Formula & Space group & System & Method & Remark & Magnetic moment [μB/atom] \\
\hline
NiRhAl2 & P4/mmm & - & r2SCAN & - & 0.00 \\
Na2AmCl6 & P42/mnm & - & r²SCAN+rVV10 & - & 0.00 \\
Cu3In5Sn & P3m1 & - & r2SCAN & - & 0.00 \\
BeGa2O4 & P21/m & - & r2SCAN & - & 0.00 \\
BeCdSn2As4 & I-4 & - & r²SCAN+rVV10 & - & 0.00 \\
MnCo2Se4 & C2/m & - & PBEsol & - & 0.33 \\
iron monoaluminide & Imma & at 4 GPa & r²SCAN+SOC & doubtful: the cells may differ in a second way, such as a distortion that only some of them made, so their differences needn't come from the stated change & 1.06 \\
Zr3Co2Si4 & C2/m & - & r2SCAN & - & 0.00 \\